Na2LiAg3C6 (space group R32) by AM05 => average electron effective mass 0.43 m0